Sr2Ca2P2O (I4/mmm), at 300 K by r2SCAN → median mean free path Λ of thermal energy carriers 44 nm, v_median of heat-carrying phonons 3.3 km s⁻¹, median phonon scattering time for heat-carrying modes 11 ps
Cs2Y2PaSe6 (C2/m), at 300 K by r2SCAN+rVV10 → median mean free path Λ of thermal energy carriers 15 nm, v_median of heat-carrying phonons 1.6 km s⁻¹, median phonon scattering time for heat-carrying modes 10 ps
NaHg2O2I (P6222), at 300 K by r2SCAN → median mean free path Λ of thermal energy carriers 16 nm, v_median of heat-carrying phonons 1.5 km s⁻¹, median phonon scattering time for heat-carrying modes 10 ps
SrBiSbO6 (P-31c), at 300 K by r2SCAN → median mean free path Λ of thermal energy carriers 45 nm, v_median of heat-carrying phonons 2.5 km s⁻¹, median phonon scattering time for heat-carrying modes 16 ps
AgCoPO4 (P-1), at 300 K by r2SCAN+U → median mean free path Λ of thermal energy carriers 1.6 nm, v_median of heat-carrying phonons 1.5 km s⁻¹, median phonon scattering time for heat-carrying modes 1.2 ps
Sr2GeO4 (Pna21), at 300 K by r2SCAN → median mean free path Λ of thermal energy carriers 17 nm, v_median of heat-carrying phonons 2.7 km s⁻¹, median phonon scattering time for heat-carrying modes 6.1 ps
Sr2Al6O11 (Pnnm), at 600 K by r2SCAN → median mean free path Λ of thermal energy carriers 1.7 nm, v_median of heat-carrying phonons 2.4 km s⁻¹, median phonon scattering time for heat-carrying modes 0.92 ps
ZnS (P3m1), at 600 K by r2SCAN → median mean free path Λ of thermal energy carriers 120 nm, v_median of heat-carrying phonons 2.5 km s⁻¹, median phonon scattering time for heat-carrying modes 36 ps